Within HSE06 hybrid DFT, Al on Be's site in LiBeN (P21/c) is found to have a (1+/0) level relative to the valence band maximum of 2.91 eV, a (1+/0) level's depth below the conduction band minimum of 0.99 eV, a (0/1-) level relative to the valence band maximum of 3.26 eV and a (0/1-) level's depth below the conduction band minimum of 0.63 eV.

Within r2SCAN meta-GGA, orthorhombic Nb-W-Mo-Rh compound NbWMo2Rh2 (Imm2) is found to have a ΔE_f of 0.05 eV atom⁻¹.

orthorhombic Ti-Pd-Zn compound Ti3Pd2Zn3 (Immm) was studied in r2SCAN meta-GGA, where its ρλ product along the least favorable axis equals 54.1 ×10⁻¹⁶ Ω m².

Within r2SCAN meta-GGA, Pt31HfS32 (Imm2) is found to have a volume of 18.8 Å³/atom.

orthorhombic CBr4N2S3 (Pna21) (at 2 GPa) was studied in TASK (remark: doubtful), where its hole effective mass m_h* harmonically averaged over directions equals 2.357 m0.

Within the study of adsorption in HSE06+D4 (starting from r²SCAN's structures), the (131) surface of MgZr5N6 (C2/m) is found to have an adsorption energy of hydrogen from HSE06 with the D4 dispersion correction of -0.28 eV, an adsorption energy of sulfur from HSE06 with the D4 dispersion correction of -1.58 eV and a HSE06-D4 adsorption energy of H relative to that of S of 1.30 eV.

monoclinic yttrium scandium zinc carbide (Y4Sc2Zn3C3) (C2/c) was studied in r2SCAN meta-GGA, where its PDOS(E_F) of yttrium 4d orbitals per eV per atom of Y equals 0.88, its PDOS(E_F) of scandium 3d orbitals per eV per atom of Sc equals 0.93, its PDOS(E_F) of zinc 3d orbitals per eV per atom of Zn equals 0.010 and its PDOS(E_F) of carbon 2p orbitals per eV per atom of C equals 0.10.

La3ZnGe (P-1) was studied in r2SCAN meta-GGA, where its electronic density of states at the Fermi level N(E_F) equals 0.77 per eV per atom.

tetragonal UCuAsN (P4/nmm) was studied in r2SCAN meta-GGA, where its absolute value of the spin moment μ_S at the U site (SOC included) equals 0.97 Bohr magnetons and its net spin magnetic moment including spin–orbit interaction equals 0.96 μB per formula unit.

Within r2SCAN meta-GGA, orthorhombic Ca-La-Pt-Zn compound CaLaPtZn (Amm2) is found to have an interband ε_2 at 0.5 eV of 91, an interband ε_2 at 0.75 eV of 66, an interband ε_2 at 1 eV of 46, an interband ε_2 at 1.25 eV of 27, an interband ε_2 at 1.5 eV of 22 and an interband ε_2 at 2 eV of 9.9.

Within r2SCAN meta-GGA, tetragonal Ca2FeAlAsO3 (P4/nmm) is found to have a maximum spin moment within an atomic sphere of 2.76 Bohr magnetons.

Within r²SCAN shifted to the HSE06 gap, orthorhombic zinc aluminum fluoride (ZnAlF5) (Immm) is found to have a lowest photon energy with direct absorption coefficient α_dir ≥ 1 μm⁻¹ of 8.54 eV, a theoretical absorption threshold measured from the band-gap energy of 0.57 eV, a lowest photon energy with direct absorption coefficient α_dir ≥ 10 μm⁻¹ of 9.05 eV, an α_direct at λ = 589 nm of 0.00 per μm and a theoretical maximum power conversion efficiency of a 0.5 μm thick solar cell from direct absorption of 0.0 %.